Computed values

- Rb$_{3}$TcO$_{4}$ (I$\bar{4}$2m): rev-vdW-DF2 calculated band gap 0.8 eV
- Ni$_{3}$RhAl$_{8}$ (Pm$\bar{3}$m): r²SCAN density of states within about 0.4 eV of the Fermi level 0.435 states/eV per atom, energy of mixing from RhAl2 and NiAl2 in the Fm-3m structure 5.423 meV/atom
- Ba$_{3}$Fe$_{2}$Ge$_{4}$O$_{14}$ (C2): r2SCAN+U shifted to the HSE06 gap onset of direct absorption at 1 per μm 3.96 eV, calculated onset above band gap 0.25 eV, onset of direct absorption at 10 per μm 4.75 eV, direct absorption at 589 nm 0.00 per μm, efficiency of an ideal solar cell 0.5 μm thick by direct absorption 0.1 %
- TaSi$_{2}$C$_{3}$ (P6$_{3}$mc): MACE-MPA-0 (machine-learned potential) shear modulus (Hill average) 90.38 GPa, Young's modulus (Hill average) 233.9 GPa, elastic constant C11 330.4 GPa, elastic constant C12 118.8 GPa, elastic constant C13 108.8 GPa, elastic constant C33 373.8 GPa
- PbPdH$_{2}$F$_{8}$ (C2/m): r2SCAN+rVV10 energy above hull 76 meV/atom, cohesive energy 3.41 eV/atom, density 5.17 g/cm³, formation energy with spin-orbit coupling -1.772 eV/atom
- C$_{3}$F$_{4}$ (Pbcn): r2SCAN+rVV10 nearest neighbours (C–F) 1.30 Å
- NiAuBi$_{3}$ (C2/m): r²SCAN mean Bader basin volume (Ni) 13.7 Å³, mean Bader basin volume (Au) 25.9 Å³, mean Bader basin volume (Bi) 27.5 Å³
- CaY$_{5}$Ag$_{3}$ (Amm2): rMS-RPBEl (remark: doubtful: it includes the strain energy of another functional's geometry) energy of mixing from Ca2Ag and Y2Ag in the P-62m structure 37.53 meV/atom
- ordered CsIn$_{0.5}$Ga$_{0.5}$Se$_{2}$ (C2): GGA-PBEsol bulk modulus 13 GPa
- Cu$_{2}$MgSiS$_{4}$ (I$\bar{4}$2m), Mg on the Si site: r2SCAN with HSE06 band edges (remark: further charges may be stable) unpaired electrons (charge 0) 2, unpaired electrons (charge -1) 1, unpaired electrons (charge -2) 0.00
- V$_{2}$CoPd (110) (P4/mmm), 3.7 Å film: WC work function 4.2 eV
- FeU3(PO4)6 (R3): r2SCAN+U volume 16 Å³ per atom
- BaMg$_{2}$O$_{3}$ (Immm), +1.6% biaxial strain in the (100) plane, other dimensions held: SG4 energy relative to the unstrained cell 4.826 meV/atom, mean in-plane stress, positive in tension 3.899 GPa
- C$_{10}$H$_{13}$NO$_{2}$S (P$\bar{1}$): r2SCAN+rVV10 formation energy -0.2 eV per atom
- TbRh2B2C (I4/mmm, no. 139): r²SCAN shear modulus 56.1 GPa, Young's modulus 155 GPa, Poisson ratio 0.38, density 8.99 g/cm³, hydrostatic bulk modulus 215 GPa, universal anisotropy index 2.3
- Ti$_{3}$Ru$_{3}$GeSi$_{2}$ (P$\bar{6}$2m): PET-OMat-S (machine-learned potential) formation energy -0.7 eV per atom
- berthierite (FeSb2S4) (Pnma): r2SCAN0 (remark: in its own antiferromagnetic order) magnetic moment 0.0 μB per atom
- K$_{2}$HfF$_{6}$ (C2/c), electron carriers: r2SCAN with spin–orbit coupling (remark: The electrons are so heavy that they may hop rather than move in bands, which the calculation assumes) highest power factor over relaxation time (300 K) 7.6 ×10¹⁰ W/(m K² s), highest power factor over relaxation time (600 K) 10 ×10¹⁰ W/(m K² s), highest power factor over relaxation time (900 K) 9.4 ×10¹⁰ W/(m K² s)
- Sr$_{2}$Sc$_{2}$Sb$_{2}$S (I4/mmm): r2SCAN+rVV10 site moments (Sr) 0.04 μB, site moments (Sc) 0.29 μB
- ScAlGe (P$\bar{6}$2m): GGA-PBEsol calculated band gap 0.0 eV
- rock-salt PbTe (Fm-3m): rVV10+SOC (remark: doubtful: the gap is so narrow that the bands may be crossed or inverted) calculated band gap 0.0 eV; vs lab value: band gap 0.31 eV (rock salt, 300 K)
- Cs$_{2}$GeBr$_{2}$Cl$_{4}$ (I4/mmm): r2SCAN+rVV10 shifted to the HSE06 gap calculated onset above band gap 0.50 eV, onset of direct absorption at 10 per μm 3.97 eV, direct absorption at 589 nm 0.00 per μm, efficiency of an ideal solar cell 0.5 μm thick by direct absorption 2.9 %
- NaCu$_{2}$AsSe$_{4}$ (I$\bar{4}$2m), temperature: 600, bands: hse06, carriers: holes, doping: 19: phonons at Γ and the response to a field (r2SCAN) static permittivity, as AMSET was given it 15.2, polar phonon's effective energy 9 meV
- HoFe2Ge2 (I4/mmm): r²SCAN formation energy -0.5 eV per atom
- SrGaGe (P6$_{3}$/mmc): r²SCAN density 5.11 g/cm³, energy above competing phases -11 meV/atom, cohesive energy 3.47 eV/atom, states at Fermi level 0.33 per eV per atom
- baddeleyite TiO$_{2}$, Ti-site Y, 1 in 8: HSE (remark: doubtful: this method may have relaxed the cell to another structure than the given one) calculated widest gap near the Fermi level 3.870 eV; vs lab value: TiO2 (TiO2(B)): band gap 3.0 eV (n-type)
- Sr$_{2}$MnSnSe$_{5}$ (Cmc2$_{1}$): r2SCAN+rVV10 bulk over shear modulus 2.11, longitudinal sound speed 3.51 km/s, transverse sound speed 1.89 km/s, mean sound speed 2.11 km/s, Debye temperature 211 K, minimum lattice thermal conductivity 0.46 W/(m K)
- TiO$_{2}$(110) [P4$_{2}$/mnm] with a cubic RuAl(110) overlayer: r2SCAN+rVV10 with HSE06 band edges (remark: this method failed a lab check: a barrier's change between two metals on one substrate) electron barrier 0.53 eV, hole barrier 2.84 eV
- NbVSn$_{4}$ (I4/mcm): r²SCAN states at Fermi level with spin-orbit coupling 0.41 per eV per atom
- Rb$_{2}$BeF$_{4}$ (Pnma): HSE electronic permittivity 1.97, refractive index 1.40, birefringence 0.004, reflectance below the gap 0.028, electronic polarisability 6.64 Å³ per formula unit; vs lab value: refractive index 1.383
- diamond cubic Si, single vacancy: r²SCAN (remark: the host may rearrange around v_Si(-2)) transition level above valence band (-1/-2) 0.79 eV
- Cu2NiS3 (Imm2): r²SCAN mean Bader charge (Cu) 0.64 e, mean Bader charge (Ni) 0.70 e, mean Bader charge (S) -0.66 e